crystal & space group & functional & remark & result \\
\hline
Rb₄BaOF₄ & No. 87 & r2SCAN meta-GGA & - & volume of the conventional unit cell 643.4 Å³; number of formula units Z 2 \\
Rh4CoPb2P & Pbam & GGA-PBE & - & unit cell volume 261.8 Å³; number of atoms in the cell 16 \\
AgPO2 & Pm & MACE-MPA-0+D3(BJ) (machine-learned potential) & doubtful: it relaxed to a cell whose proportions differ from the given one's by over 8% & unit-cell volume (4 atoms) 61.16 Å³ \\
AlO(NO₃) & No. 11 & r2SCAN+rVV10 & - & unit cell volume (12 atoms) 138.5 Å³; volume per atom 11.54 Å³ \\
HgInBr & No. 129 & r2SCAN+rVV10 & - & volume of the unit cell 183.2 Å³; number of atoms in the cell 6; volume per atom 30.54 Å³ \\
SrEu₂Ag₆Si₆ & No. 69 & GGA-PBEsol & - & unit cell volume 1136 Å³; number of formula units Z 4 \\
tetragonal Fe₂B & No. 140 & PET-OMat-S (machine-learned potential) & - & volume of the unit cell (Z = 4) 108.3 Å³ \\
TiAg₂In₄ & No. 123 & DFT-LDA & - & unit cell volume (Z = 1) 140.2 Å³ \\